Computed values

Formula	Symmetry	System	Functional	Remark	Result
GaCoMn2	Imm2, No. 44	-	DFT-r2SCAN	-	median-to-maximum ratio of the plasma frequencies along the three principal axes 0.64; solar-weighted absorptance of a planar surface 44 %; luminous transmittance in daylight (10 nm film) 17 %; plasmonic figure of merit −ε′/ε″ at 633 nm 0.00; 633 nm reflectivity 57 %; reflectance difference between polarizations at 633 nm 7 points
CdIn4As4Se	R3m	Se vacancy, in the growth that favours it most	r2SCAN+rVV10 with HSE06 band edges	-	defect formation enthalpy with the Fermi energy at midgap 1.41 eV
YPtAs	P63/mmc	La substituting for Y (site 1 of 2), 1 in 12	DFT-r2SCAN	-	lattice parameter a 4.276 Å; lattice parameter c 15.45 Å; average bond length at the dopant site (12 nearest neighbors) 3.186 Å; ΔV/V (per-atom volumes) 0.953 %
thallium(I) carbonate (Tl2CO3)	C2/m, No. 12	-	GW (G₀W₀@r2SCAN)	-	theoretical minimum direct band gap 4.85 eV; spectral weight of the quasiparticle peak at the VBM 0.77; renormalisation factor Z at the conduction-band minimum 0.82; theoretical E_gap with SO coupling 4.32 eV; theoretical minimum vertical band gap in the presence of SOC 4.68 eV
CuSbTeSe	P3m1, No. 156	-	r2SCAN+rVV10	-	density ρ 6.33 g/cm^3; energy relative to the most stable decomposition products 46 meV per atom; atomisation energy per atom 3.17 eV per atom
InZn2Sb2	I4/mmm, No. 139	-	vdW-DF3-opt1	-	DOS within ~0.2 eV of EF 0.345 states/eV per atom
cubic BaTiO3	Pm-3m	neutral O vacancy, O-rich	DFT-r2SCAN	Another defect let the crystal relax to a form that is 6 meV per atom lower, so the crystal is unstable at 0 K, and these numbers are for the undistorted form	formation enthalpy 4.80 eV
LaMnGaO5	Pbam	-	r2SCAN+U and HSE06	-	highest polar longitudinal optical phonon frequency 722 cm⁻¹
CuAl2-type NiTa2	-	-	DFT-r2SCAN	-	density ρ 15.06 g/cm^3; energy relative to the most stable decomposition products -58 meV per atom; atomisation energy per atom 7.11 eV per atom; electronic density of states at the Fermi level N(EF) 0.85 per eV per atom
Sn3V12As	Pmmm, No. 47	-	DFT-r2SCAN	-	first-neighbor distance r(V–V) 2.31 Å; nearest-neighbour V–As distance 2.62 Å; nearest-neighbour V–Sn distance 2.74 Å
Cu2BaSi	Pmmn, No. 59	-	DFT-r2SCAN	-	g(EF) 0.28 per eV per atom
Zn3CuIr2	Cmmm, No. 65	-	DFT-r2SCAN	-	g(EF) 0.16 per eV per atom
β-Al0.75In0.5Ga0.75O3/β-AlxIn1−xGaO3 (x = 0.75) heterostructure, (−201) orientation, at the in-plane lattice constant of β-Al0.75In0.5Ga0.75O3	-	-	a dielectric-dependent hybrid + spin-orbit coupling	this method failed a lab check: barrier for holes	VBO (β-Al0.75In0.5Ga0.75O3 − β-Al0.75In0.25GaO3) 0.160 eV
RuHF5	C2/c, No. 15	-	r2SCAN+rVV10	-	ΔEf -1.85 eV per atom
VZnAs2S6	C2, No. 5	start: r²SCAN	spin-polarised G₀W₀@r2SCAN	-	lowest empty d level relative to the conduction band minimum (G0W0 on top of r²SCAN) 1.58 eV
PdCoBa2O6	C2/m, No. 12	-	DFT-HSE06	-	maximum absolute site-projected moment within Co spheres 2.96 Bohr magnetons; maximum absolute site-projected moment within O spheres 0.27 Bohr magnetons; maximum absolute site-projected moment within Pd spheres 0.13 Bohr magnetons